Computed values

## Er2Fe3Ga [R-3m]
r²SCAN results
remark: 4f moments left out
maximum on-site magnetic moment: 2.53 μB
Js: 0.00 T
magnitude of the spin polarisation P at the Fermi energy: 0.00 %
energetic preference for ferromagnetism over the lowest-lying alternative ordering: -80 meV per magnetic atom

## scandium(III) sulfide [R-3c], biaxial ε∥ = -0.8%, (11-20) plane
LDA results
volume per atom: 19.9 Å³/atom

## WC-type ZrSe [P-6m2]
r²SCAN results
incompressibility: 126 GPa

## Sc2ZrNi4Ge2Si2 [Immm]
r²SCAN results
EFG tensor eigenvalue Vzz for Sc: -1.40 ×10²¹ V/m²
EFG asymmetry (Sc): 0.68
size of the Sc NMR quadrupolar coupling CQ: 7.45 MHz
Sc NQR frequency ν_NQR (highest line): 1.52 MHz
EFG tensor eigenvalue Vzz for Zr: -1.10 ×10²¹ V/m²
EFG asymmetry (Zr): 0.24

## La2Au [Pnma]
r²SCAN results
remark: metallic, and in good metals electrons carry most of the heat
B/G: 3.14
compressional wave velocity: 2.75 km/s
transverse sound velocity: 1.30 km/s
mean sound velocity vm: 1.46 km/s
Debye temperature (ΘD): 139 K
minimal lattice thermal conductivity (k_min): 0.30 W/mK

## amorphous B44Si39Ge17 oxide
r2SCAN+rVV10 results
remark: a learned potential made the glass; the cells have voids
cv (harmonic, 100 K): 0.279 J/g·K
cv (harmonic, 150 K): 0.410 J/g·K
cv (harmonic, 200 K): 0.523 J/g·K
cv (harmonic, 250 K): 0.621 J/g·K
cv (harmonic, 300 K): 0.704 J/g·K
cv (harmonic, 400 K): 0.837 J/g·K

## Tl2CeAs2O6 [C2/m]
r2SCAN+rVV10 results
Bader volume averaged over Tl sites: 27.4 Å3
Bader volume averaged over Ce sites: 15.9 Å3
Bader volume averaged over As sites: 15.2 Å3
Bader volume averaged over O sites: 14.7 Å3

## AlHSe [P42/mmc]
TASK results
computed TASK band gap indirectness (E_dir − Eg): 0.33 eV